DFT results

[Stillinger-Weber (force field)] Zn2SSe [Ima2]: cell volume = 686.9 Å³, number of formula units Z = 8
[r²SCAN+rVV10] Na3Lu2Cl9 [P1]: conventional cell volume = 353.6 Å³, number of atoms in the cell = 14
[PBEsol0+SOC] PbSn2ZnS4 [Cm]: unit cell volume = 390.7 Å³, number of atoms in the cell = 16
[DFT (PBE)] VNiAg [Imm2]: unit-cell volume (Z = 2) = 82.92 Å³, volume per atom = 13.82 Å³
[BLYP] Zn3P2S8 [P-4n2]: volume of the unit cell = 618.8 Å³, number of atoms in the cell = 26, volume per atom = 23.80 Å³
[DFT (PBE)] CrNbC2 [R-3m]: unit cell volume (hexagonal axes) = 120.6 Å³, number of atoms in the cell = 12, volume per atom = 10.05 Å³
[SCAN] Co2ZnGe2 [P-3m1]: conventional cell volume = 65.27 Å³, number of atoms in the cell = 5
[DFT (PBEsol)] SrAuCuGe2 [I-4m2]: cell volume V (10 atoms) = 195.1 Å³, volume per atom = 19.51 Å³
[DFT (r2SCAN)] B2 MgPd: cell volume (2 atoms) = 31.39 Å³, volume per atom = 15.70 Å³
[DFT (PBE)] TaMoMn4 [P63/mmc]: volume of the unit cell = 306.2 Å³, number of formula units Z = 4
[DFT (PBE)] Ti2N2O [Cmc21]: unit cell volume = 334.6 Å³, number of formula units Z = 4
[DFT (r2SCAN)] CuIn [P4/mmm]: cell volume (2 atoms) = 34.14 Å³